DFT results

| Compound | Space group | System | Functional | Remark | Result |
|---|---|---|---|---|---|
| MgRuIn2 | #63 | - | DFT-r2SCAN | - | density of states at the Fermi level 0.25 per eV per atom |
| Ga2MoWO8F2 | #115 | uniaxial [100] strain of -0.8% | PET-OMat-S+D3(BJ) (machine-learned potential) | without LO-TO splitting | highest phonon wavenumber at q = 0 (without LO–TO splitting) 968 cm^-1 |